{"formula": "rhombohedral Bi1 K1 Se1 Te1", "sg": "R3m, No. 160", "xc": "r2SCAN+D4", "formation enthalpy [eV per atom]": -0.8}